Within r²SCAN+rVV10, LiSiON in Pca21 is found to have a frequency of ¹⁴N's highest NQR line of 1.317 MHz.